Formula, Space group, Method, Result
YScB4, P6/mmm, DFT-r2SCAN, Vzz at the Y nucleus -1.56 ×10²¹ V/m²; asymmetry parameter of the electric field gradient at Y 0.00; Vzz at the Sc nucleus 1.04 ×10²¹ V/m²; asymmetry parameter of the electric field gradient at Sc 0.00; magnitude of CQ(Sc) 5.52 MHz; highest pure quadrupole resonance frequency of scandium 1.18 MHz
Mg14ZrGa, No. 38, DFT-r2SCAN, Vzz at the Zr nucleus 2.10 ×10²¹ V/m²; asymmetry parameter of the electric field gradient at Zr 0.22; magnitude of CQ(Zr) 8.93 MHz; highest pure quadrupole resonance frequency of zirconium 2.65 MHz; Vzz at the Ga nucleus -8.62 ×10²¹ V/m²; asymmetry parameter of the electric field gradient at Ga 0.11
CuGaAl4, I41/amd, DFT-r2SCAN, Vzz at the Cu nucleus 0.16 ×10²¹ V/m²; asymmetry parameter of the electric field gradient at Cu 0.00; magnitude of CQ(Cu) 0.860 MHz; highest pure quadrupole resonance frequency of copper 0.430 MHz; Vzz at the Ga nucleus -0.17 ×10²¹ V/m²; asymmetry parameter of the electric field gradient at Ga 0.00
Tl3OI, P63/mmc, r²SCAN+rVV10, Vzz at the I nucleus -12.3 ×10²¹ V/m²; asymmetry parameter of the electric field gradient at I 0.00; magnitude of CQ(I) 205 MHz; highest pure quadrupole resonance frequency of iodine 61.4 MHz